Calculated properties

We ran r²SCAN on Mo12Ga2AlSi (Pmmm) and found that its interband imaginary permittivity ε″ at 0.5 eV is 59, its interband imaginary permittivity ε″ at 0.75 eV is 57, its interband imaginary permittivity ε″ at 1 eV is 46, its interband imaginary permittivity ε″ at 1.25 eV is 43, its interband imaginary permittivity ε″ at 1.5 eV is 39 and its interband imaginary permittivity ε″ at 2 eV is 31.
We ran r²SCAN on TaV3C (Pnma) and found that its interband imaginary permittivity ε″ at 3 eV is 20 and its interband imaginary permittivity ε″ at 5 eV is 13.
We ran r²SCAN on Ni2TiGa (P6_3/mmc) and found that its interband imaginary permittivity ε″ at 3 eV is 22 and its interband imaginary permittivity ε″ at 5 eV is 6.4.
When Au4Zn5Al (C2/m) is calculated with r²SCAN, the interband imaginary permittivity ε″ at 0.5 eV is 104, the interband imaginary permittivity ε″ at 0.75 eV is 69, the interband imaginary permittivity ε″ at 1 eV is 44, the interband imaginary permittivity ε″ at 1.25 eV is 33, the interband imaginary permittivity ε″ at 1.5 eV is 25 and the interband imaginary permittivity ε″ at 2 eV is 17.
We ran r²SCAN on Zr2Zn (Cmcm) and found that its interband imaginary permittivity ε″ at 0.5 eV is 89, its interband imaginary permittivity ε″ at 0.75 eV is 58, its interband imaginary permittivity ε″ at 1 eV is 51, its interband imaginary permittivity ε″ at 1.25 eV is 34, its interband imaginary permittivity ε″ at 1.5 eV is 26 and its interband imaginary permittivity ε″ at 2 eV is 21.
We ran r²SCAN on TmNi3Ga2 (P6/mmm) and found that its interband imaginary permittivity ε″ at 0.5 eV is 80, its interband imaginary permittivity ε″ at 0.75 eV is 53, its interband imaginary permittivity ε″ at 1 eV is 31, its interband imaginary permittivity ε″ at 1.25 eV is 23, its interband imaginary permittivity ε″ at 1.5 eV is 24 and its interband imaginary permittivity ε″ at 2 eV is 20.
When Y3Ru2Pt (P4/mmm) is calculated with r²SCAN, the interband imaginary permittivity ε″ at 0.5 eV is 65, the interband imaginary permittivity ε″ at 0.75 eV is 37, the interband imaginary permittivity ε″ at 1 eV is 34, the interband imaginary permittivity ε″ at 1.25 eV is 29, the interband imaginary permittivity ε″ at 1.5 eV is 21 and the interband imaginary permittivity ε″ at 2 eV is 13.
When Sr2Au3In4Sn (P-4m2) is calculated with r²SCAN, the interband imaginary permittivity ε″ at 0.5 eV is 71, the interband imaginary permittivity ε″ at 0.75 eV is 52, the interband imaginary permittivity ε″ at 1 eV is 28, the interband imaginary permittivity ε″ at 1.25 eV is 18, the interband imaginary permittivity ε″ at 1.5 eV is 21 and the interband imaginary permittivity ε″ at 2 eV is 14.
When Ba3ScZn4 (P4/mmm) is calculated with r²SCAN, the interband imaginary permittivity ε″ at 0.5 eV is 63, the interband imaginary permittivity ε″ at 0.75 eV is 53, the interband imaginary permittivity ε″ at 1 eV is 28, the interband imaginary permittivity ε″ at 1.25 eV is 20, the interband imaginary permittivity ε″ at 1.5 eV is 15 and the interband imaginary permittivity ε″ at 2 eV is 11.
When CaSn4 (Cmcm) is calculated with r²SCAN, the interband imaginary permittivity ε″ at 0.5 eV is 152, the interband imaginary permittivity ε″ at 0.75 eV is 82, the interband imaginary permittivity ε″ at 1 eV is 57, the interband imaginary permittivity ε″ at 1.25 eV is 44, the interband imaginary permittivity ε″ at 1.5 eV is 34 and the interband imaginary permittivity ε″ at 2 eV is 20.
We ran r2SCAN+rVV10 on AgSb4 (P2_1/c) and found that its interband imaginary permittivity ε″ at 3 eV is 20 and its interband imaginary permittivity ε″ at 5 eV is 6.3.
We ran r²SCAN on SrCu2 (C2/m) and found that its interband imaginary permittivity ε″ at 0.5 eV is 49, its interband imaginary permittivity ε″ at 0.75 eV is 42, its interband imaginary permittivity ε″ at 1 eV is 32, its interband imaginary permittivity ε″ at 1.25 eV is 23, its interband imaginary permittivity ε″ at 1.5 eV is 16 and its interband imaginary permittivity ε″ at 2 eV is 10.
When Mg6Au5Sn (Immm) is calculated with r²SCAN, the interband imaginary permittivity ε″ at 3 eV is 2.9 and the interband imaginary permittivity ε″ at 5 eV is 3.3.
We ran r²SCAN on La5Ru3In2 (I2_13) and found that its interband imaginary permittivity ε″ at 3 eV is 16 and its interband imaginary permittivity ε″ at 5 eV is 7.5.
We ran r²SCAN on Hf2NbCu (P4/mmm) and found that its interband imaginary permittivity ε″ at 0.5 eV is 63, its interband imaginary permittivity ε″ at 0.75 eV is 52, its interband imaginary permittivity ε″ at 1 eV is 43, its interband imaginary permittivity ε″ at 1.25 eV is 33, its interband imaginary permittivity ε″ at 1.5 eV is 20 and its interband imaginary permittivity ε″ at 2 eV is 16.
We ran r²SCAN on Ca7Mg (Fm-3m) and found that its interband imaginary permittivity ε″ at 3 eV is 1.8 and its interband imaginary permittivity ε″ at 5 eV is 3.1.